Simulation summary

Within HSE, As1 Au2 K1 (#122) (remark: doubtful) is found to have a conventional cell volume (Z = 4) of 535.2 Å³ and a volume per atom of 33.45 Å³. Within r²SCAN, Al2 Se3 Sr1 Te1 (#39) is found to have a conventional cell volume of 807.5 Å³ and a number of formula units Z of 4. Within GGA-PBEsol, dhcp Cu is found to have a conventional cell volume of 45.81 Å³ and a number of atoms in the cell of 4. WMo3 (Immm) was studied in LAK, where its conventional cell volume equals 131.0 Å³ and its number of formula units Z equals 2. Li1 Ru3 Si2 (#123) was studied in r²SCAN, where its conventional cell volume (6 atoms) equals 74.12 Å³. omega-Mo was studied in HSE, where its conventional cell volume (3 atoms) equals 47.26 Å³. Within PET-OMat-S (machine-learned potential), hunchunite (Au$_2$Pb) is found to have a conventional cell volume of 533.6 Å³, a number of formula units Z of 8 and a volume per atom of 22.23 Å³. Cd2 Pb2 S1 Se3 (#6) was studied in MACE-MPA-0 (machine-learned potential), where its conventional cell volume equals 207.9 Å³, its number of atoms in the cell equals 8 and its volume per atom equals 25.98 Å³.